First-principles data

ZnDyCsSe3 (Cmcm, No. 63) by hybrid DFT (HSE06) (remark: 4f levels left out) → calculated band gap 3.08 eV
C28H20CuN6O8S2 (P-1, No. 2) by hybrid DFT (HSE06) → calculated band gap 2.55 eV
CsNaV2Br8 (R-3) by hybrid DFT (HSE06) → calculated band gap 3.18 eV
InMgKCl4 (P21/m, No. 11) by r2SCAN+rVV10 → calculated band gap 4.12 eV
Hg2MgS3 (Cmc21, No. 36) by hybrid DFT (HSE06) → calculated band gap 1.72 eV
Hg8MgCdSe8Te2 (C2) by hybrid DFT (HSE06) → calculated band gap 0.21 eV
Ag5Cu3 (P2/m) by N12 → calculated band gap 0.00 eV
Zn3GeF8 (Cm, No. 8) by DFT (r2SCAN) → calculated band gap 4.53 eV
VAlCa2O6 (P21/c, No. 14) by DFT (r2SCAN) → calculated band gap 1.92 eV
Sn2Sb2Te5 (P-3m1, No. 164) by r2SCAN+rVV10 → calculated band gap 0.31 eV
VNbO5 (Ama2, No. 40), +2.4% biaxial strain parallel to (001) by DFT-PBEsol → calculated band gap 2.02 eV
C10H12Cu2N10O2 (P21/c, No. 14) by hybrid DFT (HSE06) → calculated band gap 4.00 eV
TiTe4, (110) film, about 14 Å thick, with S for the outermost Te by DFT-PBEsol → calculated band gap 0.00 eV
Cu2CaO3 (Pmmn, No. 59) by DFT (r2SCAN) → calculated band gap 1.16 eV
NaAgO2 (C2/c) by evGW0@r2SCAN → calculated band gap 3.55 eV
Ca2Pd2In (C2/c) by hybrid DFT (HSE06) → calculated band gap 0.00 eV